First-principles data

We ran DFT-PBEsol on CuNb2CS2 in P3m1 (at 5 GPa) and found that its volume per atom is 13.9 A^3/atom.
We ran r²SCAN+rVV10 on the calcium yttrium silver telluride Ca2YAgTe4 in P2/m and found that its volume per atom is 30.3 A^3/atom.
When the hafnium vanadium nitride HfV2N3 in P-6m2 is calculated with HSE12s, the volume per atom is 9.3 A^3/atom.
When Al2Y6CO in Fm-3m is calculated with DFT-r2SCAN, the volume per atom is 22.1 A^3/atom.